{"formula": "tetragonal HfWSn2Si4O16", "sg": "P-4m2", "xc": "PBEsol", "cell volume (Z = 1) [Å³]": 258.1}
{"formula": "monoclinic LaAlTiO5", "sg": "C2/c", "xc": "r2SCAN", "cell volume (32 atoms) [Å³]": 400.2}
{"formula": "orthorhombic Al3Ga2PAs4", "sg": "Imm2", "xc": "r2SCAN", "cell volume [Å³]": 446.5, "number of formula units Z": 2}
{"formula": "triclinic Gd2PdAuSe5", "sg": "P-1", "xc": "r2SCAN+rVV10", "cell volume [Å³]": 832.3, "number of formula units Z": 4, "volume per atom [Å³]": 23.12}